Simulation summary

formula; system; theory; remark; standard deviation of the vertical +1 → +2 trap level above the valence band edge, taken over sites [eV]; standard deviation of the vertical +1 → 0 trap level above the valence band edge, taken over sites [eV]; standard deviation of the vertical 0 → +1 trap level above the valence band edge, taken over sites [eV]; standard deviation of the vertical -1 → 0 trap level above the valence band edge, taken over sites [eV]
non-crystalline Ta2O5; Se_O; HSE06; "this method missed its lab check; a learned potential made the glass"; 0.64; 0.51; 0.26; 0.30